[r²SCAN+rVV10, corrected for spin-orbit coupling] F4 O1 W1 (space group P-1): calculated least direct gap = 4.80 eV
[HSE06] Ag1 As1 Br4 (space group C2/c): calculated least direct gap = 2.86 eV, calculated band gap with spin-orbit coupling = 2.67 eV